r²SCAN predicts that Cr7Mo6 (R-3m, rhombohedral) has a lattice parameter along the a axis of 4.804 Å and a length of lattice vector c of 26.28 Å.